First-principles data

| formula | space group | method | R(450 nm) [%] | R(550 nm) [%] | R(633 nm) [%] | R(650 nm) [%] |
|---|---|---|---|---|---|---|
| Ru5Zr2MgB2 | P4/mbm, tetragonal | DFT-r2SCAN | 49 | 46 | 48 | 48 |
| Nb3VC2P2 | P3m1 | DFT-r2SCAN | 48 | 50 | 54 | 54 |
| AlLaSi | I-4m2, tetragonal | DFT-r2SCAN | 45 | 48 | 50 | 52 |
| In2Ag5Mg | I4/mmm, tetragonal | DFT-r2SCAN | 62 | 78 | 85 | 85 |
| Al2AuLa8 | C2/m, monoclinic | DFT-r2SCAN | 66 | 65 | 65 | 65 |
| Au3GeBi2 | Imm2, orthorhombic | DFT-r2SCAN | 71 | 73 | 72 | 73 |
| AuAg6Pd | P-6m2, hexagonal | DFT-r2SCAN | 58 | 70 | 75 | 77 |
| Pt3Mg2Si5 | Cmc2_1, orthorhombic | DFT-r2SCAN | 47 | 48 | 49 | 50 |
| Er2Al3Si2 | C2/m | DFT-r2SCAN | 58 | 57 | 57 | 57 |
| BiIn3Pd12 | P4/mmm, tetragonal | DFT-r2SCAN | 63 | 64 | 64 | 65 |
| Ni2In-type EuH2 | - | DFT-r2SCAN | 11 | 18 | 22 | 23 |
| YScNiRu | P4mm | DFT-r2SCAN | 42 | 45 | 52 | 53 |
| Sc5PdZn4 | P4/mmm | DFT-r2SCAN | 42 | 46 | 49 | 49 |
| ZnRh4Sc5 | P4/mmm, tetragonal | DFT-r2SCAN | 33 | 46 | 57 | 58 |
| K6InSn2 | R-3m | DFT-r2SCAN | 47 | 36 | 42 | 44 |
| Rh2LiGe | Fm-3m, cubic | DFT-r2SCAN | 53 | 48 | 50 | 50 |
| Zr2Pd4Au3 | C2/m | DFT-r2SCAN | 49 | 52 | 50 | 50 |
| Ru6NbHf5 | Immm, orthorhombic | DFT-r2SCAN | 51 | 51 | 53 | 53 |
| L12 Zn3Mn | - | DFT-r2SCAN | 59 | 60 | 61 | 61 |
| BiNi2SrSb | P2_1/m, monoclinic | DFT-r2SCAN | 34 | 34 | 47 | 49 |
| Al2Au4Cu3 | C2/m, monoclinic | DFT-r2SCAN | 53 | 64 | 72 | 75 |
| Ag2PtCa4 | R-3m, rhombohedral | DFT-r2SCAN | 44 | 56 | 62 | 64 |
| Rh4Y3Ge4 | Immm, orthorhombic | DFT-r2SCAN | 42 | 49 | 56 | 58 |
| rhombohedral NiLaO3 | - | r2SCAN+U | 15 | 15 | 20 | 20 |
| Sn2IrLa | Immm, orthorhombic | DFT-r2SCAN | 43 | 45 | 43 | 42 |
| YbCrMnP2 | I-4m2 | DFT-r2SCAN | 40 | 43 | 42 | 43 |
| UMn2Ge2 | I4/mmm | DFT-r2SCAN | 44 | 47 | 48 | 48 |
| Ca3Si2N2 | P2_1/m, monoclinic | DFT-r2SCAN | 30 | 30 | 27 | 26 |
| GaZnHfMg | Pmmm, orthorhombic | DFT-r2SCAN | 52 | 51 | 52 | 52 |
| Ga5Cu2Ca | Immm, orthorhombic | DFT-r2SCAN | 70 | 72 | 69 | 68 |
| PdMgSrSi2 | I-4m2, tetragonal | DFT-r2SCAN | 44 | 42 | 38 | 37 |
| Zn2ScY3 | Pmc2_1, orthorhombic | DFT-r2SCAN | 49 | 53 | 54 | 55 |